crystal; space group; case; functional; remark; result; expt.
AlAsSb (Sb content 6.25%)/Ge interface (substrate: GaAs(110)); -; -; HSE06+SOC; -; "ΔEv (AlAs0.9375Sb0.0625 relative to Ge) -1.081 eV; computed bandgap of AlAs0.9375Sb0.0625 1.765 eV; computed bandgap of Ge 0.711 eV"; -
SrPd2SnP; I4mm; at the lattice parameters of SrPd2GeP; r2SCAN; -; "average nearest-neighbor distance 2.576 angstrom; average Sn-site bond length (5 nearest neighbors) 2.590 angstrom"; -
FrSbO3; R-3; -; HSE06; -; "computed direct gap Eg^dir 4.37 eV; computed band gap with SOC 4.14 eV; computed lowest direct bandgap including spin-orbit interaction 4.27 eV"; -
AgIn2SbTe2; Cmc2_1; (100) slab, t_film = 13.7 Å; r2SCAN+D4; -; VBM depth below vacuum 4.57 eV; -
TaWMo2C4; P3m1; -; LDA; -; density of states within about 0.2 eV of the Fermi energy 0.349 states/eV per atom; -
La2AuGa3; Fmmm; -; r2SCAN; -; average volume per atom 24.1 Å^3/atom; -
ZrSiSb2; Pm; -; r2SCAN; -; "interband part of Im ε(ω) at a photon energy of 0.5 eV 38; interband part of Im ε(ω) at a photon energy of 0.75 eV 36; interband part of Im ε(ω) at a photon energy of 1 eV 22; interband part of Im ε(ω) at a photon energy of 1.25 eV 22; interband part of Im ε(ω) at a photon energy of 1.5 eV 27; interband part of Im ε(ω) at a photon energy of 2 eV 29"; -
Ti2Mn3Al; Cmcm; -; r2SCAN; the magnetic order is undecided; "max. atomic moment 2.99 μ_B; magnetisation μ0M 0.15 T; Fermi-level spin polarization magnitude 1 %"; -
Zr5Ru6In; Immm; -; r2SCAN; -; "reflectivity (450 nm) 51 %; reflectivity (550 nm) 49 %; reflectivity (633 nm) 51 %; reflectivity (650 nm) 51 %"; -
Ag2FeSbO6; P2_1/c; -; r2SCAN+U; -; splitting between the top valence band and the next same-spin band 0.00 eV; -
Ba4CdRe2O12; R3m; -; HSE06; -; "computed direct gap Eg^dir 3.33 eV; computed band gap with SOC 3.27 eV; computed lowest direct bandgap including spin-orbit interaction 3.27 eV"; -
La8Ge5P; I-4; -; r2SCAN; -; "La 5d partial density of states at the Fermi level per eV per La atom 1.13; La 4f partial density of states at the Fermi level per eV per La atom 0.084; Ge 4s partial density of states at the Fermi level per eV per Ge atom 0.009; Ge 4p partial density of states at the Fermi level per eV per Ge atom 0.11; P 3p partial density of states at the Fermi level per eV per P atom 0.059"; -
NiPtF2; R-3m; -; r2SCAN+U+rVV10; -; "magnitude of the spin contribution to the nickel magnetic moment in the presence of SOC 1.71 μ_B; magnitude of the spin contribution to the platinum magnetic moment in the presence of SOC 0.41 μ_B; net spin magnetisation including spin-orbit coupling 2.40 μB per formula unit"; -
CaIr4Bi12; Im-3; -; r2SCAN+rVV10; -; formation energy per atom -0.14 eV atom⁻¹; -
ThAu2Hg; Fm-3m; -; r2SCAN; -; DOS at the Fermi level (SOC included) 0.49 per eV per atom; -
Pt2Cu2Au; Cmmm; -; r2SCAN; -; DOS at the Fermi level 0.59 per eV per atom; -
Sr3Cu2Si4; C2/m; -; r2SCAN; -; "interband part of Im ε(ω) at a photon energy of 3 eV 11; interband part of Im ε(ω) at a photon energy of 5 eV 6.5"; -
NH6AsO4; I-42d; -; HSE06; of the electrons alone, at long wavelengths; "n 1.53; birefringence Δn 0.0774"; refractive index 1.5721 (tetragonal, at 656 nm, in the basal plane)
Na6Cd2O2(O2)3; P3m1; (11-20) surface; r2SCAN+rVV10; -; surface formation energy 0.88 J m-2; -
ZrPtNi3Pd; Cc; -; EAM (force field); -; compression modulus 193 GPa; -
Ca2Sb2S5; P2_1/c; point defect Sb(Ca), crystallographic site 4e, x/a = 0.11, y/b = 0.22, z/c = 0.31; r2SCAN+rVV10 with HSE06 band edges; -; "E_ZPL (hole capture, initial charge 0) 1.58 eV; reorganization energy for hole capture by the q = 0 defect 0.54 eV; average phonon energy ⟨ħω⟩ for hole trapping at a defect of charge 0 19 meV; Huang–Rhys factor S (lower bound, hole capture, q = 0) 29.0; classical hole capture barrier (q = 0) 0.50 eV; photoluminescence peak energy for radiative recombination of a valence-band hole with the defect in charge state 0 1.04 eV"; -
TaNi7Pt4; P-1; -; r2SCAN; -; "magnitude of the spin contribution to the platinum magnetic moment in the presence of SOC 0.19 μ_B; net spin magnetisation including spin-orbit coupling 4.47 μB per formula unit"; -
SrBi(BF4)F6; P21/c; -; r2SCAN; -; "Vzz at the Sr nucleus -3.65 ×10²¹ V/m²; EFG asymmetry (Sr) 0.18; magnitude of e²qQ/h at the Sr site 26.9 MHz; highest-frequency Sr NQR line 4.47 MHz; Vzz at the Bi nucleus -10.7 ×10²¹ V/m²; EFG asymmetry (Bi) 0.19"; -
Sc2Hf3Fe2; C2/m; -; r2SCAN+SOC; -; "orbital moment of Sc with magnetisation in the [0.48 0 1] direction -0.003 μ_B; Sc orbital magnetic moment (spin quantization axis along b) -0.004 μ_B"; -
In4As3S; I-42m; -; r2SCAN+rVV10; -; "reflectivity (450 nm) 35 %; reflectivity (550 nm) 28 %; reflectivity (633 nm) 22 %; reflectivity (650 nm) 21 %"; -
Pb2GdSbO6; C2/m; -; r2SCAN; -; "VBM offset between the two spin channels 0.00 eV; CBM offset between the two spin channels 0.03 eV"; -
D023 TiAl3; -; -; r2SCAN; -; "plasma energy ħω_p 4.0 eV; rms Fermi velocity 0.54 ×10⁶ m/s; electronic density of states N(EF) for both spin directions 0.31 per eV per atom; electron-phonon coupling parameter λep 0.15; transport electron-phonon coupling constant 0.17; energy below which phonons contribute 50% of the transport coupling constant λtr 32 meV"; -
NaLi2CrO4; I-42m; -; PET-OMat-S (machine-learned potential); -; wavenumber of the lowest-lying optical phonon at the Brillouin zone centre (negative if imaginary) 137.6 cm^-1; -
Li2Ga2Se3Te; C2; +2% (010) biaxial strain; PBEsol; -; average volume per atom 24.8 Å^3/atom; -
Ca4GeTe5; I4/mmm; -; PBEsol; -; formation energy per atom -1.32 eV atom⁻¹; -
KAmBr3; Cmcm; -; r2SCAN+rVV10; -; "n-type DOS effective mass 0.46 m_0; effective density of states in the conduction band at 300 K 7.7e+18 cm⁻³; energy distance to the next-lowest conduction band with the same spin orientation 0.11 eV; spin splitting between the conduction band edges 0.61 eV; hole effective mass mh* 4.3 m_0; mh* (DOS) 8.4 m_0"; -
diamond-cubic Ge; -; C(Ge)-Sn(Ge) complex; HSE06; shallow levels aren't counted; only stable charge state 0 e; -